BeHgSi2P4 (space group #82) was studied in r2SCANh, where its unit cell volume (16 atoms) equals 300.2 Å³ and its volume per atom equals 18.76 Å³.
Within DFT (r2SCAN), SrY2ZnO5 (space group P63/mmc) is found to have a unit cell volume (Z = 2) of 288.0 Å³.
Within vdW-DF3-opt2, TiOsCoGa (space group #216) is found to have a unit cell volume (Z = 4) of 211.4 Å³.
Within EAM (force field), TaPt (space group Pmma) is found to have a unit cell volume of 66.77 Å³ and a number of atoms in the cell of 4.
Within DFT (r2SCAN), La2MoO6 (space group P-3) is found to have a unit cell volume (Z = 1) of 113.8 Å³ and a volume per atom of 12.64 Å³.
SnGe2Si5 (space group #25) was studied in OFR2, where its unit cell volume equals 176.7 Å³ and its number of formula units Z equals 1.
Co2PtIrSi4 (space group #6) was studied in PET-OMat-S (machine-learned potential), where its unit cell volume (8 atoms) equals 106.3 Å³ and its volume per atom equals 13.28 Å³.
Within DFT (PBEsol), Cu3Ti-type Cu3Sn is found to have a unit cell volume (8 atoms) of 110.6 Å³ and a volume per atom of 13.82 Å³.
AuCuZn2Si2 (space group #22) was studied in DFT (PBEsol), where its unit cell volume (24 atoms) equals 360.3 Å³.
Sr3Al2O6 (space group #146) was studied in DFT (r2SCAN), where its unit cell volume (hexagonal axes) equals 1526 Å³ and its number of atoms in the cell equals 99.
CaAlSi (space group #109) was studied in r2SCAN+SOC, where its unit cell volume (12 atoms) equals 264.0 Å³.
Within DFT (PBEsol), Nb3Ru (space group P4/mmm) is found to have a unit cell volume (Z = 1) of 65.68 Å³.
SbAs3O2S4 (space group #8) was studied in rVV10, where its unit cell volume equals 407.6 Å³, its number of atoms in the cell equals 20 and its volume per atom equals 20.38 Å³.
Ti8ZnBi2 (space group #12) was studied in DFT (r2SCAN), where its unit cell volume equals 408.8 Å³ and its number of atoms in the cell equals 22.
YSc2AlN4 (space group P4mm) was studied in MACE-MPA-0 (machine-learned potential), where its unit cell volume equals 96.15 Å³, its number of atoms in the cell equals 8 and its volume per atom equals 12.02 Å³.
Pd3IrTe8 (space group #12) was studied in r2SCAN+rVV10, where its unit cell volume equals 588.7 Å³ and its number of formula units Z equals 2.
BaMnRuH6 (space group #43) was studied in DFT (r2SCAN), where its unit cell volume (Z = 8) equals 862.6 Å³ and its volume per atom equals 11.98 Å³.
Within GFN1-xTB (tight binding), C2Si3 (space group #160) (remark: doubtful: it relaxed to a cell whose proportions differ from the given one's by over 8%) is found to have a unit cell volume (hexagonal axes, Z = 6) of 407.6 Å³.
FrCuAlF6 (space group #74) was studied in DFT (r2SCAN), where its unit cell volume (Z = 4) equals 523.8 Å³.
Al20Si4P15 (space group #119) was studied in DFT (r2SCAN), where its unit cell volume (78 atoms) equals 1620 Å³.
rock-salt TaC (space group Fm-3m) was studied in PBE+D3, where its unit cell volume equals 87.76 Å³ and its number of formula units Z equals 4.
Within DFT (r2SCAN), SrAl2 (space group P4/nmm) is found to have a unit cell volume (Z = 2) of 157.8 Å³.
Sc4Bi3Se (space group Cmmm) was studied in r2SCAN+rVV10, where its unit cell volume equals 401.9 Å³ and its number of formula units Z equals 2.
In3GaS4 (space group #156) was studied in r2SCAN+D3(BJ), where its unit cell volume equals 200.7 Å³, its number of formula units Z equals 1 and its volume per atom equals 25.09 Å³.